Compound & Space group & System & Functional & Result \\
\hline
Mg$_{2}$NiAl$_{3}$ & P6$_{3}$/mmc, #194 & - & r2SCAN with the coupling to phonons & electronic heat capacity coefficient γ$_{el}$ (r2SCAN functional) 5.38 mJ/(mol K²) \\
Na$_{2}$Sc$_{2}$PaS$_{6}$ & C2/m, #12 & - & DFT-HSE06 & calculated E$_{gap}$ 1.6 eV \\
Sr$_{3}$Mn$_{2}$PuO$_{9}$ & P-3m1, #164 & - & r2SCAN+U & cell volume per atom 13 A^3/atom \\
ZrCu6Ga6 & Immm & - & DFT-r2SCAN & interband imaginary permittivity ε″ at 3 eV 25; interband imaginary permittivity ε″ at 5 eV 8.3 \\
Sr$_{6}$WO$_{6}$F$_{6}$ & R-3, #148 & - & r2SCAN+rVV10 & self-trapping energy for holes 1.08 eV; single-particle level of the hole polaron measured from the VBM 2.69 eV \\
Pt$_{2}$CuAl & Fm-3m, #225 & - & PET-MAD-S 1.6 (machine-learned potential) & wavenumber of the lowest-lying optical phonon at the Brillouin zone centre (negative if imaginary) 110.0 cm-1 \\
MgFeRh$_{4}$Ga$_{2}$ & P4/mmm, #123 & - & DFT-r2SCAN & shear modulus 101 GPa; modulus of elasticity in tension 258 GPa; Poisson's ratio σ 0.28; volumetric mass density 9.63 g/cc; incompressibility K 195 GPa; universal anisotropic index 0.08 \\
C$_{8}$H$_{7}$Cl$_{4}$N$_{2}$O$_{2}$ & P2$_{1}$/m, #11 & - & r2SCAN+rVV10 & average QTAIM charge of C 0.42 e; average QTAIM charge of H 0.34 e; average QTAIM charge of O -1.22 e; average QTAIM charge of N -1.29 e; average QTAIM charge of Cl -0.18 e \\
FeBeB & Pnma, #62 & double counting: fixed, bands: pbesol, kelvin: 600 & PBEsol+DMFT at 600 K with a fixed double counting, paramagnetic & paramagnetic DMFT band gap 0.0 eV; DMFT quasiparticle mass enhancement m*/m$_{b}$ 2.06; γ$_{DMFT}$ per f.u. 11.7 mJ/(mol K²); long-time local moment from DMFT 0.48 μB; highest DMFT-calculated instantaneous local moment along the quantization axis 1.72 μB \\
RbCo2SbBr8 & R-3 & - & r2SCAN+U+rVV10 shifted to the HSE06 gap & direct absorption edge (α = 1 μm⁻¹) 3.30 eV; calculated excess of the optical onset over the energy gap 0.04 eV; direct absorption edge (α = 10 μm⁻¹) 3.47 eV; direct absorption coefficient at 589 nm 0.00 per μm; maximum theoretical PV efficiency for a 0.5-micrometer-thick absorber (direct absorption only) 2.2 % \\
ZrRuSn & P4/nmm, #129 & - & DFT-r2SCAN & unscreened free-carrier plasma energy ħω_p 3.09 eV; smallest principal Drude plasma energy ħω_p 2.91 eV; lowest plasmon frequency 16.03 eV; solar absorptance of an opaque sample 52 %; visible light transmission (VLT) through a 10 nm film 21 %; spectral width of the hyperbolic regime 0.00 eV \\
K$_{2}$Li$_{2}$ThO$_{4}$ & C2/m, #12 & - & DFT-r2SCAN & cell volume per atom 15 A^3/atom \\